First-principles data

Compound  Space group  System  Theory  Remark  Result  observed
NaAm(CO3)2  Pmc21  -  DFT (r2SCAN)  -  formation energy relative to the convex hull 0.0 meV/atom; E_coh 5.70 eV per atom; density 5.56 g/cc; ΔH_f (incl. SOC) -2.152 eV per atom  -
amorphous zirconium aluminum yttrium oxide (Zr0.51Al0.3Y0.19O1.755)  -  -  r2SCAN+rVV10  a learned potential made the glass  Cahill-Pohl lower limit to the thermal conductivity at room temperature 1.1 W/m-K; κ_min (Cahill-Pohl, high-T limit) 1.3 W/m-K; longitudinal elastic wave speed 6.33 km s⁻¹; transverse sound velocity v_t 3.30 km s⁻¹  -
PtSiSb  P21/c  -  DFT (r2SCAN)  -  u_rms(Sb) along a at 298 K 0.066 angstrom; rms displacement of Sb along the b axis at 298 K 0.063 angstrom; root mean square atomic displacement (Sb, ∥ c, 298 K) 0.067 angstrom  -
RaCr2O6  Cmcm  temperature: 300, mass of: Ra, mass: 137.3  Boltzmann equation in r2SCAN+U, with Ra's mass set to 137.3  without scattering by spins  b-axis lattice thermal conductivity κ_l at room temperature from Boltzmann transport theory in r2SCAN+U, with one element assigned a different mass 1.63 W/m-K; lattice thermal conductivity along the c axis at room temperature (BTE, r2SCAN+U, one element's mass altered) 4.65 W/m-K  -
AlAsS3  C2/m  conduction electrons  r2SCAN with spin–orbit coupling  -  peak thermoelectric power factor per relaxation time at room temperature 19 ×10¹⁰ W/(m K² s); peak thermoelectric power factor per relaxation time at 600 K 42 ×10¹⁰ W/(m K² s); peak thermoelectric power factor per relaxation time at 900 K 65 ×10¹⁰ W/(m K² s)  -
Ba6Ag2N  P21/c  -  DFT (r2SCAN)  -  principal component of the electric field gradient at the nitrogen site 0.51 ×10²¹ V/m²; η_Q(N) 0.91; magnitude of the N quadrupole coupling constant 0.254 MHz; highest NQR transition frequency for N 0.248 MHz  -
ZnInGaTe4  I-4  -  r2SCAN with spin–orbit coupling  -  intrinsic electrical conductivity divided by the relaxation time at 600 K 2.9e-05 ×10¹⁸ per Ω m s; intrinsic electrical conductivity divided by the relaxation time at 900 K 0.0034 ×10¹⁸ per Ω m s  -
BaYCuTe3  Cmcm  Ba vacancy (V(Ba))  r2SCAN+rVV10 with HSE06 band edges  -  (0/-) acceptor level above the valence band 0.02 eV; (0/-) acceptor level below the conduction band 1.14 eV; (-/2-) double acceptor level above the valence band 0.09 eV; (-/2-) double acceptor level below the conduction band 1.07 eV  -
SrGeS2  Pm  T/K = 600  DFT (r2SCAN)  -  cubic-to-harmonic force ratio in percent at classical thermal displacements 28; 100 × τ_4ph⁻¹/τ_total⁻¹ for heat-carrying modes 13; percentage contribution of tunneling to thermal conductivity 14  -
C14 HfAl2  P63/mmc  -  hybrid DFT (HSE06)  -  E_f -0.50 eV per atom  -
a-Te-In (11 at.% In, balance Te)  -  -  r2SCAN+rVV10  a learned potential made the glass  harmonic c_V at 100 K 0.169 J g⁻¹ K⁻¹; harmonic c_V at 150 K 0.184 J g⁻¹ K⁻¹; harmonic c_V at 200 K 0.189 J g⁻¹ K⁻¹; harmonic c_V at 250 K 0.192 J g⁻¹ K⁻¹; harmonic c_V at room temperature 0.194 J g⁻¹ K⁻¹; harmonic c_V at 400 K 0.196 J g⁻¹ K⁻¹  -
CaCO3  P-1  -  r2SCAN+rVV10  -  E_f -2.49 eV per atom  CaCO3 (phase not stated): formation enthalpy = -1207.1 kJ/mol (298 K, polymorph not named, listed separately from calcite)